r2SCAN+rVV10 run on glassy AlZrOx (Al:Zr = 82:18) (remark: a learned potential made the glass) finished: mass density = 3.77 g/cm3
HSE06 hybrid DFT run on alpha-vanadium pentoxide, lithium interstitial (Li(i)) (remark: further charges may be stable) finished: (+/0) level relative to the valence band maximum = 2.58 eV, (+/0) level's depth below the conduction band minimum = 0.80 eV
r2SCAN meta-GGA run on orthorhombic Rh5Ir (Amm2) finished: g(E_F) = 1.49 per eV per atom
r2SCAN+rVV10 run on glassy La0.5Nb0.37Ta0.13Ox (remark: a learned potential made the glass; this method failed its lab check; its conductivities tend to be low) finished: thermal conductivity (Allen-Feldman, 600 K) = 0.809 W m⁻¹ K⁻¹
HSE06 hybrid DFT run on orthorhombic Ca2NiCu (Amm2) finished: average volume per atom = 23 Å^3/atom
r2SCAN meta-GGA run on tetragonal W4Pt5Cu (P4/mmm) finished: g(E_F) = 0.57 per eV per atom
r2SCAN meta-GGA run on orthorhombic strontium digallide (Imma) finished: average volume per atom = 23 Å^3/atom
r2SCAN+U+rVV10 run on CoHfBr6 (P-31c) finished: θ_CW = -5.1 K
HSE06 hybrid DFT run on Ra4Hf3TiO12 (P4/mmm) finished: net spin moment = 0.0 μ_B/atom
r2SCAN+rVV10 run on trigonal RhSeF (P3m1), calculated at 300 K finished: phonon frequency below which 50% of the heat is carried = 78 cm^-1, phonon frequency below which 90% of the heat is carried = 135 cm^-1
HSE06 hybrid DFT run on tetragonal Rb2CaMgSb2 (P-4m2), uniaxially strained by +1% along [001] finished: electron effective mass = 0.17 m₀
r2SCAN meta-GGA run on Ca6As3O2 (I4/mmm) finished: plasma frequency = 1.87 eV, Fermi-surface rms average of v_F = 2.65 ×10⁵ m/s, resistivity–mean free path product (ρλ) = 38.9 ×10⁻¹⁶ Ω m², minimum plasma frequency = 1.44 eV, largest principal plasma frequency = 2.05 eV, resistivity–mean free path product along the best axis = 33.0 ×10⁻¹⁶ Ω m²
r2SCAN+U run on rhombohedral KU(BO3)2 (R-3) finished: EFG V_zz (K) = -0.28 ×10²¹ V/m², asymmetry parameter of the electric field gradient at K = 0.00, K quadrupolar coupling constant C_Q (absolute value) = 0.408 MHz, highest NQR transition frequency for K = 0.204 MHz, EFG V_zz (B) = 2.64 ×10²¹ V/m², asymmetry parameter of the electric field gradient at B = 0.00
HSE06 hybrid DFT run on orthorhombic AgScZrSe4 (Imma) finished: ε_∞ = 8.44, n = 2.90, linear birefringence = 0.124, electronic zero-frequency reflectivity R(0) = 0.238, electronic dipole polarizability = 29.7 Å³ per formula unit
r2SCAN with spin-orbit coupling, self-consistent run on CrTeI (P21/m) finished: magnetic anisotropy constant K (r²SCAN, self-consistent) = 0.50 MJ/m³, self-consistent r2SCAN magnetic anisotropy energy per magnetic atom = 0.278 meV
r2SCAN+rVV10 run on monoclinic Li3P11 (Cm) finished: average volume per atom = 20 Å^3/atom